Calculated properties

* amorphous Fe60P23Co17: DFT-r2SCAN (remark: a learned potential made the glass; this method failed its lab check) vibrational thermal conductivity at 300 K 0.86 W/(m K)